{"compound": "La4B2N5", "space_group": "C2/m, no. 12", "method": "optB86b-vdW", "cell volume [Å³]": 325.2, "number of atoms in the cell": 22, "volume per atom [Å³]": 14.78}
{"compound": "Th4PdAg", "space_group": "I422, no. 97", "method": "r²SCAN+rVV10", "unit cell volume (12 atoms) [Å³]": 322.0}
{"compound": "VO2", "space_group": "I41/amd, no. 141", "method": "DFT-PBE", "cell volume (Z = 4) [Å³]": 132.0}
{"compound": "Rb2KNaS6", "space_group": "Cm", "method": "optB88-vdW", "unit-cell volume [Å³]": 543.9, "number of formula units Z": 2}
{"compound": "LaYCo2", "space_group": "Amm2, no. 38", "method": "DFT-r2SCAN", "cell volume (Z = 2) [Å³]": 183.7}
{"compound": "Mn8CoNiPt6", "space_group": "Cmcm", "method": "DFT-r2SCAN", "unit cell volume (Z = 4) [Å³]": 899.8}
{"compound": "K2TaO3F", "space_group": "I4mm, no. 107", "method": "DFT-r2SCAN", "volume of the conventional unit cell (14 atoms) [Å³]": 213.8}
{"compound": "Zr2CoGe2", "space_group": "C2/m, no. 12", "method": "r²SCAN+rVV10", "cell volume (20 atoms) [Å³]": 332.7}
{"compound": "TiTaRu2", "space_group": "Fm-3m", "method": "SevenNet-l3i5 (machine-learned potential)", "cell volume V (16 atoms) [Å³]": 246.2}
{"compound": "NaLi2O9", "space_group": "Imm2, no. 44", "method": "SCAN+rVV10", "volume of the conventional unit cell (24 atoms) [Å³]": 238.6, "volume per atom [Å³]": 9.943}
{"compound": "zinc-blende InP", "method": "SevenNet-l3i5 (machine-learned potential)", "unit cell volume (Z = 4) [Å³]": 211.2}
{"compound": "Sr2SiO4", "space_group": "I4/mmm, no. 139", "method": "DFT-HSE06", "unit cell volume (14 atoms) [Å³]": 167.9}
{"compound": "Sc2Al3SiGe", "space_group": "P-1, no. 2", "method": "DFT-r2SCAN", "cell volume (14 atoms) [Å³]": 241.5, "volume per atom [Å³]": 17.25}
{"compound": "Pb7SSe5Te", "space_group": "R3m, no. 160", "method": "DFT-r2SCAN", "cell volume (hexagonal axes) [Å³]": 1251, "number of formula units Z": 3}
{"compound": "LiBF4", "space_group": "P3121, no. 152", "method": "DFT-PBE", "unit cell volume [Å³]": 248.4, "number of formula units Z": 3, "volume per atom [Å³]": 13.80}
{"compound": "Ba2AgZn2", "space_group": "C2/m", "method": "DFT-r2SCAN", "cell volume V [Å³]": 632.8, "number of atoms in the cell": 20, "volume per atom [Å³]": 31.64}
{"compound": "Cd4La3GdPd8", "space_group": "R-3m, no. 166", "method": "PET-OMat-S (machine-learned potential)", "unit cell volume (hexagonal axes, 48 atoms) [Å³]": 1055, "volume per atom [Å³]": 21.99}
{"compound": "Ta3MoO6", "space_group": "R3, no. 146", "method": "PET-OMat-S (machine-learned potential)", "unit cell volume (hexagonal axes, Z = 3) [Å³]": 349.9}
{"compound": "In5Ga3Te8", "space_group": "C2", "method": "DFT-PBEsol", "unit cell volume [Å³]": 947.1, "number of atoms in the cell": 32}
{"compound": "GaAl2", "space_group": "P-3m1", "method": "DFT-PBE", "unit cell volume (Z = 1) [Å³]": 51.34, "volume per atom [Å³]": 17.11}
{"compound": "Ca3Ni7C2", "space_group": "R-3m", "method": "DFT-r2SCAN", "unit cell volume (hexagonal axes) [Å³]": 469.1, "number of formula units Z": 3}
{"compound": "NbSe2", "space_group": "I41/amd", "method": "MACE-MPA-0 (machine-learned potential)", "unit cell volume (12 atoms) [Å³]": 267.0}
{"compound": "FeB3", "space_group": "P63/mmc, no. 194", "method": "DFT-r2SCAN", "volume of the unit cell (Z = 2) [Å³]": 60.48, "volume per atom [Å³]": 7.560}
{"compound": "ScIrO4", "space_group": "P21/c", "method": "DFT-r2SCAN", "cell volume V [Å³]": 268.1, "number of formula units Z": 4}
{"compound": "Ti2CO2", "space_group": "I-4m2", "method": "LDA+U", "conventional cell volume [Å³]": 120.1, "number of atoms in the cell": 10}
{"compound": "Heusler Co2FeIn", "method": "DFT-r2SCAN", "cell volume (16 atoms) [Å³]": 209.8}
{"compound": "La2CuO4", "space_group": "Cmce, no. 64", "method": "r²SCAN+U", "unit cell volume [Å³]": 383.0, "number of formula units Z": 4}
{"compound": "K3NiNp2O9", "space_group": "P-3m1, no. 164", "method": "r²SCAN+U", "unit-cell volume (Z = 1) [Å³]": 210.2}
{"compound": "WMo2", "space_group": "Fmmm, no. 69", "method": "EAM (force field)", "conventional cell volume (12 atoms) [Å³]": 189.1}
{"compound": "KAuBi", "space_group": "P63/mmc, no. 194", "method": "DFT-r2SCAN", "unit-cell volume [Å³]": 204.7, "number of formula units Z": 2, "volume per atom [Å³]": 34.12}
{"compound": "Li17Mn7SeO25", "space_group": "C2, no. 5", "method": "r²SCAN+U", "volume of the unit cell [Å³]": 834.0, "number of atoms in the cell": 100}
{"compound": "YGa2", "space_group": "P6/mmm", "method": "PET-MAD-S 1.6 (machine-learned potential)", "cell volume V (3 atoms) [Å³]": 62.06, "volume per atom [Å³]": 20.69}